Simulation summary

When interstitial Zr (Zr_i) in Ba1 O3 Zr1 (space group R-3c) (under the most favorable growth conditions for the defect) is calculated with r²SCAN with HSE06 band edges, the E_form at the VBM (q = +4) is -8.60 eV, the E_form at the VBM (q = +3) is -5.04 eV, the E_form at the VBM (q = 0) is 7.05 eV and the E_form at the VBM (q = -1) is 11.29 eV.
We ran r2SCAN meta-GGA on the Al3 Ga1 N2 P2 (010) surface (space group Cm) (t_film = 8.6 Å) and found that its nearest-neighbor distance averaged over all atoms is 1.983 Å, its separation of the film's two opposite outermost atomic planes is 8.026 Å and its shortest nearest-neighbor distance is 1.798 Å.
When HfTiGe2C4 (space group P3m1) (on the lattice of HfTiSi2C4) is calculated with r2SCAN meta-GGA, the lowest ω_opt(Γ) (< 0 if imaginary) is 34.99 1/cm, the mean high-frequency relative permittivity is 11.38 and the directionally averaged long-wavelength refractive index is 3.374.
We ran r²SCAN+U on Mn1 Nb1 O4 (space group C2/m) and found that its average Mn vibrational frequency ω_av is 272 1/cm, its average Nb vibrational frequency ω_av is 264 1/cm and its average O vibrational frequency ω_av is 431 1/cm.